Simulation summary

We ran r2SCAN meta-GGA on a random alloy of Zn0.633Sn0.367O (P63mc) (remark: The cell didn't keep the structure that is given, since its atoms moved up to 1.8 Å from their sites, the atoms of one kind of site moved 0.42 Å together and it was strained by 6%, so its values are those of a distorted form) and found that its mean lengths of the given structures bonds (Zn–O) is 2.03 Å and its mean lengths of the given structures bonds (Sn–O) is 2.47 Å.
When a randomly mixed alloy of Cd₀.₈₇₅Pd₀.₁₂₅Se (P6₃mc, #186) is calculated with r2SCAN+rVV10 (remark: The cell didn't keep the structure that is given, since its atoms moved up to 1.1 Å from their sites and it was strained by 9%, so its values are those of a distorted form), the mean lengths of the given structures bonds (Cd–Se) is 2.65 Å and the mean lengths of the given structures bonds (Pd–Se) is 2.52 Å.
We ran r2SCAN+rVV10 on a randomly mixed alloy of Pb₀.₂₃₃La₀.₇₆₇Te (Fm3̄m, #225) (remark: The cell didn't keep the structure that is given, since its atoms moved up to 1.5 Å from their sites, so its values are those of a distorted form) and found that its mean lengths of the given structures bonds (Pb–Te) is 3.59 Å and its mean lengths of the given structures bonds (La–Te) is 3.28 Å.